Cs2HgTiF6 [Fm-3m] / r2SCAN+rVV10 / total magnetic moment: 0.00 μB/formula unit
Co-Ru compound Co5Ru4 [I4/mmm] / rSCAN (remark: another spin order may be lower) / total magnetic moment: 12.08 μB/formula unit